## ZnS (space group P42/mnm)
Stillinger-Weber (force field) results
unit cell volume: 177.2 Å³
number of formula units Z: 4

## Be1 S2 Zn1 (space group #156)
DFT (PBE) results
unit cell volume (Z = 1): 69.34 Å³

## gallium arsenide (space group #194)
BLYP results
conventional cell volume: 88.55 Å³
number of formula units Z: 2
volume per atom: 22.14 Å³

## Gd1 P2 S7 Tl2 (space group #12)
r2SCAN+rVV10 results
volume of the unit cell (48 atoms): 1192 Å³

## Ca3 Mg1 Zn1 (space group #63)
r2SCAN meta-GGA results
volume of the unit cell: 613.4 Å³
number of formula units Z: 4

## Ge6 O1 (space group #163)
DFT (PBE) results
unit cell volume: 251.1 Å³
number of atoms in the cell: 14
volume per atom: 17.94 Å³

## B6 N5 Sb1 (space group #155)
GFN1-xTB (tight binding) results
remark: doubtful: it relaxed to a cell whose proportions differ from the given one's by over 8%
volume of the unit cell (hexagonal axes, Z = 3): 384.3 Å³
volume per atom: 10.68 Å³

## Hf1 Rh3 Ta2 Zn6 (space group #35)
HSE06 hybrid DFT results
cell volume V: 368.2 Å³
number of atoms in the cell: 24

## Hf5 N6 Nb1 (space group #12)
DFT (PBE) results
volume of the unit cell (24 atoms): 276.9 Å³

## NbS (space group P-6m2)
r2SCAN meta-GGA results
unit cell volume: 31.26 Å³
number of atoms in the cell: 2

## Ca1 Cd1 P4 Si2 (space group #7)
r2SCAN meta-GGA results
unit cell volume: 355.4 Å³
number of formula units Z: 2
volume per atom: 22.21 Å³

## Ge1 La2 O6 Pb1 (space group #123)
DFT (PBEsol) results
unit cell volume (10 atoms): 142.1 Å³
volume per atom: 14.21 Å³

## Ga4Al2As3Bi3 (space group P3m1)
SevenNet-0 (machine-learned potential) results
volume of the conventional unit cell (Z = 1): 337.7 Å³

## Ni3 O6 Sc2 (space group #12)
r2SCAN+U results
unit cell volume: 232.8 Å³
number of formula units Z: 2

## Ag1 Mo3 (space group #221)
DFT (PBEsol) results
unit cell volume: 61.54 Å³
number of formula units Z: 1
volume per atom: 15.39 Å³

## In4 N8 Sb3 Y1 (space group #156)
DFT (PBEsol) results
volume of the unit cell: 268.4 Å³
number of atoms in the cell: 16

## zinc arsenide (space group #224)
PW91 results
unit cell volume: 212.1 Å³
number of atoms in the cell: 10

## Bi3 O7 Ru1 (space group #2)
HSE06 hybrid DFT results
unit cell volume: 319.4 Å³
number of atoms in the cell: 22

## NiAl2 (space group Immm)
RPBE results
unit cell volume (Z = 2): 83.00 Å³

## C2 Cr1 La2 (space group #12)
r2SCAN meta-GGA results
unit cell volume (Z = 4): 371.6 Å³

## CrS2 (space group P-3m1)
rev-vdW-DF2 results
unit cell volume: 50.26 Å³
number of atoms in the cell: 3

## Bi4Al3I13 (space group Cm)
r2SCAN+D4 results
cell volume V (40 atoms): 1748 Å³
volume per atom: 43.71 Å³

## AsGa3N4 (space group P3m1)
DFT (PBE) results
cell volume (8 atoms): 103.7 Å³

## ordered Ge0.125Si0.875C (space group #160)
GFN1-xTB (tight binding) results
cell volume V (hexagonal axes, 48 atoms): 547.1 Å³